Computed values

## LaCuAuSn<sub>2</sub> in I-4m2, #119
vdW-DF3-opt1 results
unit cell volume (Z = 2): 228.4 Å³

## ordered In<sub>0.5</sub>Al<sub>0.25</sub>Ga<sub>0.25</sub>Sb<sub>0.75</sub>As<sub>0.25</sub> in Amm2, #38
LDA results
unit cell volume: 467.6 Å³
number of atoms in the cell: 16
volume per atom: 29.22 Å³

## Sc2S3 in C2/m
r2SCAN+D3(BJ)-ATM+SOC results
unit cell volume: 418.6 Å³
number of formula units Z: 4

## Mg<sub>2</sub>AlCr<sub>3</sub>O<sub>8</sub> in R-3m, #166
HSE06 results
unit cell volume (hexagonal axes): 423.4 Å³
number of formula units Z: 3

## TeAtI in Fmm2
r2SCAN+rVV10 results
unit cell volume (Z = 4): 488.4 Å³

## MnCuP in Pnma, #62
PET-OMat-S (machine-learned potential) results
unit cell volume: 145.2 Å³
number of atoms in the cell: 12

## Mo in Fm-3m
LDA results
unit cell volume: 61.26 Å³
number of atoms in the cell: 4

## Mo<sub>2</sub>CrN<sub>3</sub> in R-3, #148
PBEsol results
unit cell volume (hexagonal axes): 331.4 Å³
number of atoms in the cell: 36

## molybdenum dioxydibromide (MoO<sub>2</sub>Br<sub>2</sub>) in Cc, #9
rev-vdW-DF2 results
unit cell volume: 450.4 Å³
number of atoms in the cell: 20

## Hf2TaRu in P4/mmm
SevenNet-l3i5 (machine-learned potential) results
unit cell volume (4 atoms): 75.36 Å³
volume per atom: 18.84 Å³

## GaNbO4 in I-4
r2SCAN results
unit cell volume (12 atoms): 299.1 Å³

## HfZrTi<sub>4</sub>N<sub>6</sub> in C2/m, #12
r2SCAN results
unit cell volume (24 atoms): 247.0 Å³

## Al<sub>3</sub>B<sub>5</sub>N<sub>5</sub>As<sub>3</sub> in P3m1, #156
r2SCAN+rVV10 results
unit cell volume: 179.6 Å³
number of formula units Z: 1

## Rb2MnCl5Br in I4mm
r2SCAN+rVV10 results
unit cell volume: 477.5 Å³
number of atoms in the cell: 18

## cadmium(II) telluride (CdTe) in P4<sub>2</sub>/mnm, #136
PBEsol results
unit cell volume (Z = 4): 290.2 Å³

## Ta4CoRu7Al4 in P-43m
r2SCAN results
unit cell volume (16 atoms): 230.5 Å³
volume per atom: 14.41 Å³